Computed values

crystal; symmetry; case; method; remark; result
HfFe4Al; F-43m, #216; vanadium on the Hf site, on 1 of 4 sublattice sites; r2SCAN meta-GGA; doubtful; "unit-cell edge length a 6.815 angstrom; mean distance between the dopant and its 16 nearest neighbours 2.833 angstrom; change in average atomic volume -1.202 %"
MgYSc; P4/nmm, #129; -; TM; doubtful: it includes the strain energy of another functional's geometry; enthalpy of formation -0.01 eV atom⁻¹
Ca2Ag; C2/m; -; r2SCAN meta-GGA; -; enthalpy of formation -0.21 eV atom⁻¹
L21 VRu2Ga; -; -; HSE06 hybrid DFT; -; density of electronic states g(E) within roughly 0.2 eV on either side of the Fermi level 0.021 states/eV per atom